DFT results

crystal, symmetry, theory, remark, result
CsCl-type MgY, -, PBEsol, -, volume of the unit cell 53.10 Å³; number of formula units Z 1
intermetallic Pd3Al, No. 166, TM, -, "cell volume (hexagonal axes, Z = 3) 172.2 Å³"
TeSe3, P4/mmm, r²SCAN, -, cell volume (4 atoms) 99.45 Å³
O2BrF, No. 9, HSE06+D3, doubtful: two programs disagree under rev-vdW-DF2, unit cell volume (Z = 4) 277.3 Å³
ZnTl2ICl3, No. 4, PET-OMAD-S (machine-learned potential), -, volume of the conventional unit cell (14 atoms) 434.2 Å³; volume per atom 31.01 Å³
TiHfSi2S8, No. 119, PET-OMat-S (machine-learned potential), -, cell volume V 491.9 Å³; number of formula units Z 2
intermetallic Pd2CuZn, No. 225, r²SCAN, -, unit cell volume 216.0 Å³; number of formula units Z 4
Cu3BSe4, No. 121, r²SCAN, -, cell volume V (16 atoms) 296.5 Å³